Calculated properties

Crystal, Symmetry, Functional, Unit cell volume (hexagonal axes) [Å³], Number of formula units Z
rhombohedral I₆K₂PuRb, R3, r2SCAN+U, 1519, 3